DFT results

Compound & Space group & Method & Remark & Result \\
\hline
YbCs$_2$Cl$_4$ & No. 139 & r2SCAN+rVV10 & - & principal EFG component V$_{zz}$ at the Cs site -2.26 ×10²¹ V/m²; EFG asymmetry parameter η at the Cs site 0.00; magnitude of the Cs quadrupole coupling constant 0.188 MHz; position of the highest-frequency peak in the cesium NQR spectrum 0.040 MHz \\
GaRuSr & No. 129 & HISS & - & density of states within about 0.2 eV of the Fermi energy 0.243 states/eV per atom \\
amorphous Se$_{61}$As$_{39}$ & - & r2SCAN+rVV10 & a learned potential made the glass & density ρ 4.407 g/cm^3; tensile modulus 15.009 GPa; average atomic coordination 2.397; mean bond length 2.425 Å; formation energy E$_f$ -0.029 eV/atom \\
PdAsO$_4$ & No. 15 & HSE & - & calculated energy gap 1.6 eV \\